Simulation summary

| crystal | symmetry | case | functional | remark | result |
|---|---|---|---|---|---|
| 1L-antimonene supported on Td-WTe<sub>2</sub> | - | - | r²SCAN+rVV10 with HSE06 band edges | this method failed a lab check: a barrier's change between two contacts, against spectra | electron barrier 1.317 eV; hole barrier 0.152 eV |
| monoclinic CBr4 | C2/c | at 6 GPa | HSE06+D3(BJ) | - | lowest optical phonon at the zone centre (negative if imaginary) 27.20 cm⁻¹ |
| lithium calcium germanate (Li<sub>2</sub>CaGeO<sub>4</sub>) | I-42m, No. 121 | N incorporated on the O sublattice (N<sub>O</sub>) | r²SCAN with HSE06 band edges | - | zero phonon line (electron capture at charge 0) 3.35 eV; relaxation energy (electron capture at charge 0) 1.08 eV; mean phonon energy (electron capture at charge 0) 65 meV; lower bound on the Huang Rhys factor (electron capture at charge 0) 16.8; classical barrier to nonradiative capture (electron capture at charge 0) 1.18 eV; emission peak if radiative (electron capture at charge 0) 2.26 eV |
| melt-quenched amorphous Ga<sub>14</sub>As<sub>24</sub>Sb<sub>14</sub>Se<sub>48</sub> (at.%) | - | - | r²SCAN+rVV10 | a learned potential made the glass; this method failed its lab check; its conductivities tend to be low | Allen-Feldman thermal conductivity (600 K) 0.170 W/(m K) |
| HfNbBi | C2/m, No. 12 | - | DFT (r2SCAN) | - | nearest neighbours (Nb–Nb) 2.89 Å; nearest neighbours (Nb–Bi) 2.93 Å; nearest neighbours (Hf–Nb) 2.95 Å |
| Fr<sub>2</sub>KCrCl<sub>6</sub> | Fm-3m, No. 225 | - | r²SCAN+U+rVV10 | - | energy above hull 0.0 meV/atom; density 4.15 g/cm³; formation energy with spin-orbit coupling -1.983 eV/atom |
| CdZn3Se4 | P-43m | - | DFT (r2SCAN) | - | field gradient's asymmetry (Se) 0.00 |
| LiCa2AgCl6 | R3 | at 1.5 GPa | DFT (r2SCAN) | - | onset of strong absorption (10 per μm) 5.654 eV; reflectance at 589 nm 8.411 %; refractive index at 589 nm 1.817; extinction coefficient at 589 nm 0.000; refractive index at 193 nm 2.177; extinction coefficient at 193 nm 0.263 |
| lithium triniobate (LiNb<sub>3</sub>O<sub>8</sub>) | C2/c, No. 15 | - | DFT (r2SCAN) | - | mean on site force constant (Li) 33 N/m; mean on site force constant (Nb) 496 N/m; mean on site force constant (O) 223 N/m |
| Ca3WInAs5 | P-1 | - | DFT (r2SCAN) | - | volume 26.5 Å³ per atom |
| CoPtCuAl5 | P4mm | (110) surface, 8.0 Å film | HSE12s | doubtful: it includes the strain energy of another functional's geometry | surface energy 1.25 J/m² |
| PbTc<sub>2</sub>O<sub>3</sub>F<sub>6</sub> | P-3m1, No. 164 | - | DFT (r2SCAN) | - | hydrostatic bulk modulus 99.4 GPa |